DFT results

Task: estimate the DFT-HSE06 result for F interstitial at the NiGe(001)/Ge(001) interface (2D concentration of 1.03×10¹⁴ atoms per cm²) (remark: another sort of site lies lower; the Fermi level reaches a band edge; a coarse k-mesh; an idealized interface; the same calculation in r2SCAN failed its lab check).
Answer: shift of the electron barrier (doped less clean) 0.02 eV

Task: estimate the MS0 result for Ga$_{3}$PAs$_{2}$ (1 0 0) in C2, #5 (film thickness 5.9 Å).
Answer: surface ionization energy 5.28 eV

Task: estimate the DFT-PBEsol result for Hg$_{3}$S$_{2}$Se in Imm2, #44 (at the lattice parameters of Cd$_{3}$S$_{2}$Se) (remark: without LO-TO splitting).
Answer: top optical phonon 284 cm-1

Task: estimate the r2SCAN+U+rVV10 and HSE06 result for CdI2-type CoBr$_{2}$.
Answer: strongest infrared line 173 cm-1, strongest infrared line's intensity 257 km/mol, total infrared intensity 296 km/mol and highest polar longitudinal frequency 224 cm-1

Task: estimate the DFT-r2SCAN result for Sc$_{6}$CP$_{2}$Se$_{3}$ (1 1 $\bar{2}$) in C2/m, #12 (outermost layer Sc, subsurface Sc$_{4}$CP$_{2}$Se$_{3}$).
Answer: work function 3.45 eV

Task: estimate the r2SCAN+rVV10 result for Rb$_{2}$Cu$_{2}$PaTe$_{4}$ in C2/m, #12.
Answer: hole mass (along b) 49 m_e

Task: estimate the r2SCAN shifted to the HSE06 gap result for BaMnP$_{2}$S$_{8}$ in P$\bar{3}$, #147.
Answer: refractive index at 589 nm (across c) 2.85 and refractive index at 589 nm (along c) 2.90

Task: estimate the r2SCAN+rVV10 result for Na$_{3}$CrV$_{2}$Te$_{6}$ in C2/m, #12.
Answer: electrons per atom (filled shells, Cr 3d) 4.8, band centre from the Fermi level (filled shells, Cr 3d) -2.13 eV, electrons per atom (filled shells, V 3d) 3.8, band centre from the Fermi level (filled shells, V 3d) -1.30 eV, electrons per atom (filled shells, Te 5s) 1.8 and band centre from the Fermi level (filled shells, Te 5s) -10.97 eV